Calculated properties

Calculations on Sr3RhTiO7 [I4mm, tetragonal] with DFT-r2SCAN yield an average Sr Bader charge of 1.61 e, an average Rh Bader charge of 1.64 e, an average Ti Bader charge of 2.32 e and an average O Bader charge of -1.26 e. With DFT-r2SCAN, we obtain for LiSrAs [Pnma, orthorhombic] an average Li Bader charge of 0.86 e, an average Sr Bader charge of 1.38 e and an average As Bader charge of -2.24 e. Calculations on ScAu2Zn2Ga [P-3m1, trigonal] with DFT-r2SCAN yield an average Sc Bader charge of 1.59 e, an average Au Bader charge of -1.13 e, an average Zn Bader charge of 0.30 e and an average Ga Bader charge of 0.07 e. With DFT-r2SCAN, we obtain for Ca2Ir5SnSi2 [P4/mbm] an average Ca Bader charge of 1.38 e, an average Ir Bader charge of -1.20 e, an average Sn Bader charge of 0.67 e and an average Si Bader charge of 1.28 e. Calculations on CoSbTe [Pmn21] with DFT-r2SCAN yield an average Co Bader charge of -0.05 e, an average Sb Bader charge of 0.24 e and an average Te Bader charge of -0.19 e. With r²SCAN+rVV10, we obtain for C38H8F20Mo2N2O8 [P-1, triclinic] an average N Bader charge of -1.32 e, an average H Bader charge of 0.09 e, an average Mo Bader charge of 1.52 e, an average C Bader charge of 0.58 e, an average O Bader charge of -1.22 e and an average F Bader charge of -0.67 e. With DFT-r2SCAN, we obtain for Zr4FePd [P4/mcc, tetragonal] an average Zr Bader charge of 0.80 e, an average Fe Bader charge of -1.66 e and an average Pd Bader charge of -1.53 e. Calculations on CaPdF4 [P21/c, monoclinic] with DFT-r2SCAN yield an average Ca Bader charge of 1.70 e, an average Pd Bader charge of 1.32 e and an average F Bader charge of -0.76 e. Calculations on BaYAuSe2S [Cmcm] with r²SCAN+rVV10 yield an average Ba Bader charge of 1.46 e, an average Y Bader charge of 1.98 e, an average Au Bader charge of -0.17 e, an average Se Bader charge of -1.10 e and an average S Bader charge of -1.08 e. With DFT-r2SCAN, we obtain for Ag14Sn2Se9 [P-1, triclinic] an average Ag Bader charge of 0.28 e, an average Sn Bader charge of 0.87 e and an average Se Bader charge of -0.63 e. Calculations on Sr2CuMnO3S [P4/nmm] with DFT-r2SCAN yield an average Sr Bader charge of 1.56 e, an average Cu Bader charge of 0.43 e, an average Mn Bader charge of 1.69 e, an average O Bader charge of -1.36 e and an average S Bader charge of -1.18 e. With DFT-r2SCAN, we obtain for Ba4Ta2WO12 [R3m, rhombohedral] an average Ba Bader charge of 1.62 e, an average Ta Bader charge of 2.94 e, an average W Bader charge of 3.06 e and an average O Bader charge of -1.28 e. With r²SCAN+rVV10, we obtain for C12H11Cl2HgNO3 [P-1, triclinic] an average N Bader charge of -1.30 e, an average H Bader charge of 0.09 e, an average Hg Bader charge of 0.94 e, an average C Bader charge of 0.33 e, an average O Bader charge of -1.18 e and an average Cl Bader charge of -0.52 e. With DFT-r2SCAN, we obtain for Sc4Co2Rh [R-3m, rhombohedral] an average Sc Bader charge of 1.38 e, an average Co Bader charge of -1.86 e and an average Rh Bader charge of -1.80 e. With DFT-r2SCAN, we obtain for CuAlTiS4 [Imma, orthorhombic] an average Cu Bader charge of 0.62 e, an average Al Bader charge of 2.36 e, an average Ti Bader charge of 1.87 e and an average S Bader charge of -1.21 e. With DFT-r2SCAN, we obtain for KHg(OCN)3 [Pnma, orthorhombic] an average K Bader charge of 0.90 e, an average Hg Bader charge of 1.08 e, an average C Bader charge of 2.03 e, an average O Bader charge of -1.26 e and an average N Bader charge of -1.43 e.